Simulation summary

At the PBEsol level, Sr4Sb2O (I4mm) (+1.2% biaxial strain in the (001) plane) shows an average volume per atom of 30 Å^3/atom. At the r²SCAN level, hexagonal AuSrAs (No. 194) shows a 11 component of the elastic stiffness tensor in Voigt notation of 146 GPa, a 12 component of the elastic stiffness tensor in Voigt notation of 63.2 GPa, a 13 component of the elastic stiffness tensor in Voigt notation of 26.1 GPa, a 33 component of the elastic stiffness tensor in Voigt notation of 83.1 GPa and a 44 component of the elastic stiffness tensor in Voigt notation of 28.4 GPa. At the HSE06 with spin–orbit coupling level, the In0.0625Ga0.9375As0.75Sb0.25–In0.25Ga0.75As0.625Sb0.375 heterointerface (substrate: InP(001)) shows a conduction band discontinuity ΔE_c (positive if higher in In0.25Ga0.75As0.625Sb0.375) of 0.020 eV, a valence band discontinuity ΔE_v (positive if higher in In0.0625Ga0.9375As0.75Sb0.25) of -0.106 eV, a calculated bandgap of In0.0625Ga0.9375As0.75Sb0.25 of 0.582 eV and a calculated bandgap of In0.25Ga0.75As0.625Sb0.375 of 0.496 eV. At the r²SCAN level, YInTeO6 (P-31c) shows a phonon free energy F_ph(50 K) of 69 meV/atom, a phonon free energy F_ph(100 K) of 67 meV/atom, a phonon free energy F_ph(200 K) of 58 meV/atom, a phonon free energy F_ph(298 K) of 43 meV/atom, a phonon free energy F_ph(600 K) of -41 meV/atom and a phonon free energy F_ph(1000 K) of -208 meV/atom. According to r²SCAN with spin–orbit coupling, monoclinic IrSnS (No. 14) (remark: The undoped crystal's own electrons and holes change the coefficient by 10 μV/K or more up to 10¹⁹ per cm³ at 600 K and up to 10¹⁹ at 900 K, and the second set's often at heavier doping and lower temperature too. Those values hang on the gap, and on giving electrons and holes the same relaxation time. r2SCAN usually makes a gap too narrow. HSE06 gives these bands a gap of 0.70 eV) has a smallest eigenvalue of the σ/τ tensor at zero doping and 300 K of 0.0020 ×10¹⁸ per Ω m s, a smallest eigenvalue of the σ/τ tensor at zero doping and 600 K of 0.12 ×10¹⁸ per Ω m s and a smallest eigenvalue of the σ/τ tensor at zero doping and 900 K of 0.60 ×10¹⁸ per Ω m s. According to r²SCAN+rVV10, Sr2Pd3In (R-3m) has a calculated band gap of 0.0 eV. At the r²SCAN+rVV10 level, monoclinic PaCa2Na3Te6 (No. 12) shows an energy above the convex hull of 0.0 meV/atom, a cohesive energy of the solid of 3.88 eV/atom, a ρ of 4.99 g/cm3 and a formation enthalpy with spin-orbit coupling of -1.407 eV/atom. According to r²SCAN, orthorhombic RhBaSi2 (No. 63) has a width of the energy range where the principal components of Re ε differ in sign of 0.00 eV and a mean ε2 over 800–2500 nm (interband only, no Drude term) of 24.